Calculated properties

[r2SCAN+rVV10, against HSE06's band edges] orthorhombic Al7LiAs6Se2 in Pmc2_1, No. 26, substitutional germanium impurity at the arsenic site (Ge_As): acceptor transition level of the dopant relative to the valence-band maximum = 0.40 eV, deepest defect level measured from the nearest band edge = 0.40 eV
[r2SCAN with HSE06 band edges] tetragonal InBa2O3F in P4/nmm, No. 129, fluorine-site vacancy (V_F) (remark: further charges may be stable): ZPL (h⁺ capture at q = 0) = 2.66 eV, mean phonon energy Eph for capture of a hole by the 0 charge state = 39 meV, photoluminescence peak energy for radiative recombination of a valence-band hole with the defect in charge state 0 = 1.73 eV
[r2SCAN+rVV10] rhombohedral AlPdSr2 in R3m, No. 160: shear modulus G = 8.0 GPa, Young's modulus E = 21.5 GPa, lateral contraction ratio ν = 0.35, theoretical density = 3.80 g/cm³, bulk modulus = 21.7 GPa, universal anisotropy = 1.1
[SevenNet-l3i5 (machine-learned potential)] tetragonal NiW2Ta3 in P4/mmm, No. 123: shear modulus (VRH average) = 56.64 GPa, Young's modulus (Voigt–Reuss–Hill average) = 157.6 GPa, elastic tensor component C11 = 295.6 GPa, elastic tensor component C12 = 212.6 GPa, elastic tensor component C13 = 215.3 GPa, elastic tensor component C33 = 287.1 GPa
[r2SCAN with HSE06 band edges] Ba2Cu2Cd2S5 in C2/m, Cu vacancy, in the growth that favours it most (remark: further charges may be stable): defect formation energy with EF halfway between the VBM and CBM = 0.04 eV
[r2SCAN+rVV10 with HSE06 band edges] Cu2CdSiS4(010) (Pmn2_1) on a GdNbO4(110) (C2/c) substrate (remark: 4f levels left out): VBO (Cu2CdSiS4 relative to GdNbO4) = 1.83 eV, CBO (Cu2CdSiS4 relative to GdNbO4) = -1.00 eV
[r2SCAN] CdAl4As4S in R3m: EFG tensor eigenvalue Vzz for Cd = -9.42 ×10²¹ V/m², cadmium electric field gradient (EFG) asymmetry parameter = 0.00, EFG tensor eigenvalue Vzz for S = 2.82 ×10²¹ V/m², sulfur electric field gradient (EFG) asymmetry parameter = 0.00, S quadrupolar coupling constant CQ (absolute value) = 4.72 MHz, max. NQR freq. (S) = 2.36 MHz
[r2SCAN] LiZr2(PO4)3 in P21/c: hole effective mass at 4° from the a axis = 6.6 m_0, mh* (4° from c*) = 9.5 m_0, hole eff. mass (b direction) = 15 m_0